DFT results

compound & space group & case & method & remark & result \\
\hline
tetragonal Rb2RhBr2Cl4 & I4/mmm, no. 139 & - & r²SCAN+rVV10 & - & resistivity times mean free path along worst axis 65.6 ×10⁻¹⁶ Ω m²; spin polarisation of current -100 % \\
tetragonal Zr4VN4 & I4/m, no. 87 & - & DFT-HSE06 & - & calculated band gap 0.0 eV \\
La2Pd3PtGa4 & P-4m2 & - & DFT-r2SCAN & - & field gradient Vzz (La) -2.62 ×10²¹ V/m²; field gradient's asymmetry (La) 0.84; quadrupole coupling size (La) 13.0 MHz; highest NQR line (La) 2.58 MHz \\
monoclinic Mo3S5Te & Cm, no. 8 & - & vdW-DF & doubtful: it includes the strain energy of another functional's geometry & energy of formation -0.8 eV per atom \\
Ga4As3Sb & Cm & Te substituting for Sb (site 2 of 2), 1 in 6 & PET-OMAD-S (machine-learned potential) & - & substitution energy -0.2 eV \\
tetragonal Cu2SrSnSe4 & I-42m, no. 121 & at 4 GPa & MS1 & - & volume 23 Å³ per atom \\
rhombohedral ScIn3S6 & R3, no. 146 & (11-20) facet & HSE06, as a correction to r²SCAN+rVV10 & about 0.6 eV less on a face of like energy; a learned potential puts a cut that couldn't be used 0.32 J/m² lower & surface ionisation energy by HSE06 7.30 eV; surface electron affinity by HSE06 4.92 eV \\
KLiPbCl6 & P312 & - & r²SCAN+rVV10 shifted to the HSE06 gap & - & onset of direct absorption at 1 per μm 2.92 eV; calculated onset above band gap 0.06 eV; onset of direct absorption at 10 per μm 3.14 eV; direct absorption at 589 nm 0.00 per μm; efficiency of an ideal solar cell 0.5 μm thick by direct absorption 5.4 % \\